Simulation summary

* MgZn3TeSe3 (Pm): PBEsol volume of the conventional unit cell 197.3 Å³, number of formula units Z 1
* LaZnAl2Ge (Fmm2): PET-OMAD-S (machine-learned potential) volume of the conventional unit cell 387.2 Å³, number of atoms in the cell 20
* ordered Mg0.2Hg0.2Zn0.6S (R3m): LDA volume of the conventional unit cell (hexagonal axes) 625.5 Å³, number of atoms in the cell 30, volume per atom 20.85 Å³
* CsCrV2O7 (P2/c): r2SCAN+U volume of the conventional unit cell (22 atoms) 293.3 Å³, volume per atom 13.33 Å³
* Bi2Te3 (bismuth(III) telluride) (R-3m): PBE+D3(BJ) volume of the conventional unit cell (hexagonal axes) 501.6 Å³, number of formula units Z 3
* HfSiSe (hafnium silicon selenide) (P4/nmm): LDA volume of the conventional unit cell 103.3 Å³, number of atoms in the cell 6, volume per atom 17.21 Å³
* hexagonal tungsten(VI) oxide (P6/mmm): LDA+U volume of the conventional unit cell 178.8 Å³, number of atoms in the cell 12, volume per atom 14.90 Å³
* Y2LuScO6 (P-6m2): SCAN volume of the conventional unit cell (10 atoms) 139.7 Å³